Task: estimate the r²SCAN+SOC result for Cu$_2$S$_2$SiTe$_2$Zn (C2, #5) (remark: The undoped crystal's own electrons and holes change the coefficient by 10 μV/K or more up to 10¹⁸ per cm³ at 900 K, and the second set's often at heavier doping and lower temperature too. Those values hang on the gap, and on giving electrons and holes the same relaxation time. r2SCAN usually makes a gap too narrow. HSE06 gives these bands a gap of 1.66 eV).
Answer: S (undoped, highest-σ direction, 600 K) -558 μV K⁻¹, S (undoped, highest-σ direction, 900 K) -381 μV K⁻¹, 600 K undoped thermopower along the axis of second-highest σ -582 μV K⁻¹, 900 K undoped thermopower along the axis of second-highest σ -405 μV K⁻¹, Seebeck coefficient α without doping (third most conductive axis, T = 600 K) -566 μV K⁻¹ and Seebeck coefficient α without doping (third most conductive axis, T = 900 K) -374 μV K⁻¹